DFT results

When Cs$_2$N$_3$Br [P4/mbm, No. 127] is calculated with revTPSS, the cell volume V is 342.1 Å³ and the number of formula units Z is 2.